Within HSE06 with spin–orbit coupling, Al4HfC4 (P-3m1, no. 164) is found to have an intrinsic carrier concentration n_i at room temperature of 3.7e+20 per cm³, an intrinsic carrier concentration n_i at T = 600 K of 4e+20 per cm³ and an intrinsic carrier concentration n_i at T = 900 K of 4.5e+20 per cm³.

Within r2SCAN, Pt3CoLa2Ge4 (P-4m2, no. 115) is found to have a G of 50.7 GPa, an E of 134 GPa, a lateral contraction ratio ν of 0.33, a crystal density of 10.6 g cm⁻³, a B of 128 GPa and a universal anisotropy of 0.43.

Within r2SCAN, Rh5InAl4 (P4/mmm) is found to have a total e–ph coupling constant of 0.17, a partial λ of the lowest three phonon branches relative to λ_tot of 36 %, a superconducting transition temperature of 0.00 K, an anisotropic superconducting transition temperature of 0.00 K, a γ (with electron-phonon mass enhancement) of 7.4 mJ/(K² mol of formula units) and a N_↑(E_F) + N_↓(E_F) of 0.27 per eV per atom.

V2GaC (P63/mmc) was studied in r2SCAN, where its total e–ph coupling constant equals 0.32, its partial λ of the lowest three phonon branches relative to λ_tot equals 14 %, its superconducting transition temperature equals 0.00 K, its anisotropic superconducting transition temperature equals 0.12 K, its γ (with electron-phonon mass enhancement) equals 7.4 mJ/(K² mol of formula units) and its N_↑(E_F) + N_↓(E_F) equals 0.60 per eV per atom.

Within r2SCAN, Zn2Mg2Ba (I4/mmm, no. 139) is found to have a size of the Mg NMR quadrupolar coupling C_Q of 2.65 MHz, a highest Mg NQR frequency of 0.794 MHz, an EFG V_zz (Zn) of -2.48 ×10²¹ V/m², an EFG asymmetry parameter η at the Zn site of 0.00, a size of the Zn NMR quadrupolar coupling C_Q of 7.31 MHz and a highest Zn NQR frequency of 2.19 MHz.

Ba2NF (R-3m, no. 166) (under 6 GPa) was studied in BEEF-vdW, where its atomic volume equals 21.5 Å³ per atom.

Within r2SCAN, Rh2BiSb (P21/c) is found to have a size of the Sb NMR quadrupolar coupling C_Q of 113 MHz and a highest Sb NQR frequency of 31.7 MHz.

Nd4Sb3 (I-43d, no. 220) was studied in r2SCAN+rVV10, where its avg. on-site spring constant k of Nd equals 83 N/m and its avg. on-site spring constant k of Sb equals 101 N/m.